Calculated properties

Formula, Symmetry, System, Functional, Remark, Result
Pb₃HgS₄, #123, -, hybrid DFT (HSE06), -, computed band gap 0.00 eV
BaLa2ZnO5, I4/mcm, "N on O's site, site 16l at 0.15 0.65 0.37, in the growth that favours it most", r2SCAN with HSE06 band edges, further charges may be stable, E_form at the VBM (q = +2) 0.57 eV; E_form at the VBM (q = +1) 1.54 eV; E_form at the VBM (q = 0) 2.55 eV; E_form at the VBM (q = -1) 4.30 eV